{"formula": "CdMg₂Se₄Zn (010) surface", "sg": "Cm, no. 8", "case": "d_slab = 10.4 Å", "xc": "HISS", "remark": "doubtful: it includes the strain energy of another functional's geometry", "surface energy [J/m2]": 0.40}
{"formula": "Be₂Hg₂MgS₅", "sg": "I-4m2, no. 119", "xc": "GGA-PBEsol", "remark": "without LO-TO splitting", "highest Γ-point phonon frequency [cm-1]": 550}
{"formula": "Ag₄Br₂ClI", "sg": "I-4, no. 82", "xc": "GGA-PBEsol", "lowest zone-center optical phonon frequency (negative if imaginary) [cm-1]": 20.00}
{"formula": "ClK₂N₃", "sg": "P4/mbm, no. 127", "xc": "HSE", "calculated electronic band gap [eV]": 5.07}
{"formula": "K₂O₇S₂", "sg": "C2/c, no. 15", "xc": "r²SCAN", "calculated direct band gap [eV]": 6.32}
{"formula": "Ge₂La₃Ni₄", "sg": "C2/m, no. 12", "xc": "r²SCAN", "zz component of the Ge electric-field-gradient tensor in its principal axis system [×10²¹ V/m²]": -2.04, "ηQ(Ge)": 0.51, "magnitude of the Ge quadrupole coupling constant [MHz]": 9.65, "max. NQR freq. (Ge) [MHz]": 1.57}
{"formula": "SrMg2La", "sg": "P4/mmm", "xc": "GGA-PBEsol", "ΔHf [eV per atom]": -0.06}
{"formula": "P₂PdRb₂", "sg": "Cmcm, no. 63", "case": "at 300 kelvin", "xc": "r2SCAN+rVV10", "κL along a [W m⁻¹ K⁻¹]": 0.94, "κL along b [W m⁻¹ K⁻¹]": 0.82, "c-axis lattice thermal conductivity [W m⁻¹ K⁻¹]": 1.7}
{"formula": "AgCu₃Mn₄O₁₂", "sg": "Im-3, no. 204", "xc": "r2SCAN+U", "Im ε_inter at ħω = 0.5 eV": 1.1, "Im ε_inter at ħω = 0.75 eV": 3.0, "Im ε_inter at ħω = 1 eV": 3.9, "Im ε_inter at ħω = 1.25 eV": 3.5, "Im ε_inter at ħω = 1.5 eV": 5.9, "Im ε_inter at ħω = 2 eV": 4.5}
{"formula": "Cl₂CsCuF", "sg": "I4/mmm, no. 139", "xc": "r2SCAN+U+rVV10", "magnetization M [μB/atom]": 0.00}
{"formula": "C₄H₁₀CdCl₄F₆N₂", "sg": "C2/c, no. 15", "xc": "r2SCAN+rVV10 shifted to the HSE06 gap", "long-wavelength refractive index": 1.61, "high-frequency relative permittivity": 2.59, "index of refraction at 589 nm": 1.63, "Δn (long-wavelength limit)": 0.023, "birefringence Δn at 589 nm": 0.024, "Abbe number Vd": 48}
{"formula": "CuHf4S8", "sg": "F-43m", "xc": "r²SCAN", "bulk modulus [GPa]": 70}
{"formula": "Ta2NbMo", "sg": "P4/mmm", "xc": "r²SCAN", "bulk modulus [GPa]": 212}
{"formula": "La", "sg": "R-3m", "xc": "r²SCAN", "avg. Bader vol. (La) [Å^3]": 37.5}
{"formula": "AgLa₂Pt₃Si₄", "sg": "P-4m2, no. 115", "xc": "r²SCAN", "second-order elastic constant C11 [GPa]": 234, "second-order elastic constant C12 [GPa]": 74.4, "second-order elastic constant C13 [GPa]": 109, "second-order elastic constant C33 [GPa]": 219, "second-order elastic constant C44 [GPa]": 77.6, "second-order elastic constant C66 [GPa]": 45.8}
{"formula": "Ag₈Ga₈HgMg₁₅Te₃₂", "sg": "I-4, no. 82", "xc": "HSEsol", "calculated electronic band gap [eV]": 2.01}
{"formula": "HfOZr", "sg": "P2₁/c, no. 14", "xc": "r²SCAN", "second-order elastic constant C11 [GPa]": 325, "second-order elastic constant C12 [GPa]": 103, "second-order elastic constant C13 [GPa]": 97.2, "second-order elastic constant C22 [GPa]": 313, "second-order elastic constant C23 [GPa]": 102, "second-order elastic constant C33 [GPa]": 326}
{"formula": "NaLu2NbO6", "sg": "R3", "xc": "HSE03+SOC", "stiffness matrix element C33 [GPa]": 157.8, "stiffness matrix element C44 [GPa]": 54.11, "Poisson's ratio (Hill)": 0.270, "longitudinal sound speed in the polycrystalline material [km/s]": 5.170, "isotropic aggregate VS [km/s]": 2.900, "Debye temperature (elastic) [K]": 406.0}
{"formula": "AlGa₃Hg₂Se₄Te₄", "sg": "C2, no. 5", "xc": "GGA-PBEsol", "ΔHf [eV per atom]": -0.41}
{"formula": "Cl₈Ga₂Ni", "sg": "C2/c, no. 15", "xc": "r2SCAN+U+rVV10", "mean atomic volume [A^3/atom]": 24.5}
{"formula": "Al₂MnPb", "sg": "I4/mmm, no. 139", "case": "same cell size and shape as MnGaAl₂", "xc": "GGA-PBEsol", "magnetization M [μB/atom]": 0.48}
{"formula": "MgPSSe₂", "sg": "C2/m, no. 12", "case": "at 600 kelvin", "xc": "r2SCAN+rVV10", "a-axis κph within one 100 nm crystallite [W m⁻¹ K⁻¹]": 2.7, "lattice contribution to the thermal conductivity along b within one grain of size 100 nm [W m⁻¹ K⁻¹]": 2.5, "c-axis lattice thermal conductivity of a single 100 nm grain [W m⁻¹ K⁻¹]": 0.64}
{"formula": "Br₈MnPb₃", "sg": "C222, no. 21", "xc": "r2SCAN+U+rVV10", "mean Mn spin moment together with the spin it induces in its surroundings [Bohr magnetons]": 5}
{"formula": "Tl3SrMn2Cl9", "sg": "P-3m1", "xc": "HSE", "calculated direct band gap [eV]": 4.74, "calculated electronic band gap Eg with SOC included [eV]": 4.39}
{"formula": "La₅O₂₄Y₁₁", "sg": "P1, no. 1", "xc": "r²SCAN", "high-frequency relative permittivity": 3.85, "ionic dielectric constant ε_ion": 10.6, "refractive index": 1.96, "optical anisotropy Δn": 0.006, "reflectance R (hν < Eg)": 0.106, "high-frequency polarizability α∞ [Å³ per formula unit]": 74.4}
{"formula": "Mg6PdAu2", "sg": "P-3m1", "xc": "r²SCAN", "elastic shear modulus [GPa]": 25.1, "E [GPa]": 66.9, "Poisson's ratio σ": 0.33, "crystallographic density Dx [g/cm3]": 6.55, "modulus of hydrostatic compression [GPa]": 66.8, "elastic anisotropy (universal index)": 3.0}
{"formula": "LaNi3Pt2", "sg": "P6/mmm", "xc": "r²SCAN", "CIELAB lightness L*": 82, "CIELAB red-green coordinate a*": 1, "colour coordinate b*": 4, "CIELAB chroma C*": 4}
{"formula": "Be₂CuGaS₄", "sg": "I-42m, no. 121", "xc": "AFQMC on cohesion (with the RPA's size correction)", "AFQMC cohesive energy [eV per atom]": 4.22, "relative correlation contribution to the cohesive energy [%]": 36}
{"formula": "MnS₃Zn₂", "sg": "Cc, no. 9", "xc": "r²SCAN", "CB effective mass me* at 5° from the a* direction [mₑ]": 0.77, "electron effective mass along b [mₑ]": 0.83, "electron effective mass at 5° from the c axis [mₑ]": 1.0}
{"formula": "A-La₂O₃", "case": "Hf(La)–Sr(La)", "xc": "HSE", "pair binding energy (Hf(La) (q = +1) + Sr(La) (q = 0) ⇌ (Hf(La)–Sr(La)) (q = +1), energy released on pairing) [eV]": 0.47, "pair binding energy (Hf(La) (q = +1) + Sr(La) (q = -1) ⇌ (Hf(La)–Sr(La)) (q = 0), energy released on pairing) [eV]": 0.20}
{"formula": "CuNScY₂", "sg": "P4/mmm, no. 123", "xc": "PET-OMAD-S (machine-learned potential)", "lowest zone-center optical phonon frequency (negative if imaginary) [cm-1]": 86.33}
{"formula": "Cu₃Rh₂Zn₃", "sg": "Pmmm, no. 47", "xc": "r²SCAN", "bare plasma frequency ωpl [eV]": 5.26, "Fermi velocity vF (rms) [×10⁵ m/s]": 7.18, "ρ·λ [×10⁻¹⁶ Ω m²]": 12.9, "plasma frequency along the direction where it is lowest [eV]": 4.97, "maximum plasma frequency [eV]": 5.46, "ρ0λ along the best axis [×10⁻¹⁶ Ω m²]": 11.3}